rhombohedral AgNaBr₂ (No. 166); HSE06; calculated band gap: 3.5 eV
K2NiF4-type Ca2SiO4 (I4/mmm), +2.4% uniaxial strain along [110], other dimensions held; r2SCAN+D4; energy relative to the unstrained cell: 6.288 meV/atom; uniaxial stress, positive in tension: 7.744 GPa
trigonal RhZnAgF₆ (No. 163), conduction electrons; HSE06 + SOC (remark: The electrons are so heavy that they may hop rather than move in bands, which the calculation assumes); highest power factor over relaxation time (300 K): 15 ×10¹⁰ W/(m K² s); highest power factor over relaxation time (600 K): 18 ×10¹⁰ W/(m K² s); highest power factor over relaxation time (900 K): 17 ×10¹⁰ W/(m K² s)
Tb3Si2O6Cl5 (C2/m); r²SCAN; elastic constant (C11): 140 GPa; elastic constant (C12): 23.9 GPa; elastic constant (C13): 54.1 GPa; elastic constant (C22): 106 GPa; elastic constant (C23): 10.4 GPa; elastic constant (C33): 121 GPa